DFT results

Zr2N2Te (P63/mmc), (0001) surface by the study of adsorption in HSE06 (starting from r2SCAN's structures) → hybrid-DFT (HSE06) adsorption energy for *H -0.15 eV
tetragonal Ni2NdSb2 (#129), (100) slab by the study of adsorption in HSE06 (starting from r2SCAN's structures) → hybrid-DFT (HSE06) adsorption energy for *H -0.75 eV, hybrid-DFT (HSE06) adsorption energy for *Cl -2.22 eV, difference in adsorption energies (H minus Cl) at the HSE06 level 1.46 eV